First-principles data

| compound | symmetry | method | remark | result |
|---|---|---|---|---|
| Cu2AgAu3 | #123 | r²SCAN | metallic, and in good metals electrons carry most of the heat | electronic thermal conductivity from the Wiedemann–Franz law at 300 K 240 W m-1 K-1; Pugh ratio (K/G) 5.15; longitudinal sound velocity 3.52 km s⁻¹; transverse speed of sound 1.38 km s⁻¹; mean sound speed 1.57 km s⁻¹; Debye temperature (ΘD) 187 K; minimum lattice thermal conductivity κ_min 0.56 W m-1 K-1 |
| Y2Sb | #129 | r2SCAN+rVV10 | metallic, and in good metals electrons carry most of the heat | charge-carrier thermal conductivity LσT at 300 K calculated with r²SCAN 15 W m-1 K-1; Pugh ratio (K/G) 1.62; longitudinal sound velocity 4.53 km s⁻¹; transverse speed of sound 2.63 km s⁻¹; mean sound speed 2.92 km s⁻¹; Debye temperature (ΘD) 286 K; minimum lattice thermal conductivity κ_min 0.59 W m-1 K-1 |
| Ta6C3N | #146 | r²SCAN | metallic, and in good metals electrons carry most of the heat | electronic thermal conductivity from the Wiedemann–Franz law at 300 K 9.1 W m-1 K-1; Pugh ratio (K/G) 2.13; longitudinal sound velocity 5.73 km s⁻¹; transverse speed of sound 3.08 km s⁻¹; mean sound speed 3.44 km s⁻¹; Debye temperature (ΘD) 439 K; minimum lattice thermal conductivity κ_min 1.2 W m-1 K-1 |
| MoZn3 | #221 | r²SCAN | metallic, and in good metals electrons carry most of the heat | electronic thermal conductivity from the Wiedemann–Franz law at 300 K 80 W m-1 K-1; Pugh ratio (K/G) 1.73; longitudinal sound velocity 5.61 km s⁻¹; transverse speed of sound 3.20 km s⁻¹; mean sound speed 3.56 km s⁻¹; Debye temperature (ΘD) 440 K; minimum lattice thermal conductivity κ_min 1.2 W m-1 K-1 |